Simulation summary

crystal	symmetry	theory	lattice vibrational entropy at 50 K [J/(mol K)]	lattice vibrational entropy at 100 K [J/(mol K)]	lattice vibrational entropy at 200 K [J/(mol K)]	lattice vibrational entropy at 298 K [J/(mol K)]	lattice vibrational entropy at 600 K [J/(mol K)]	lattice vibrational entropy at 1000 K [J/(mol K)]
Sc3InN2	P63/mmc	r²SCAN	8.4	31.2	84.0	129.0	222.6	297.0